Calculated properties

SevenNet-0+D3(BJ) (machine-learned potential) run on TaNbO₅ (space group P1, No. 1) finished: volume of the conventional unit cell = 276.9 Å³, number of atoms in the cell = 21
PET-OMat-S (machine-learned potential) run on LaCo₄Zn (space group P-6m2, No. 187) finished: unit cell volume = 90.25 Å³, number of atoms in the cell = 6
r2SCAN run on Zn₃HgW₂O₈ (space group P1, No. 1) finished: cell volume V = 195.5 Å³, number of formula units Z = 1
r2SCAN run on TaO₂ (tantalum dioxide) (space group P2₁/c, No. 14) finished: cell volume V (12 atoms) = 140.0 Å³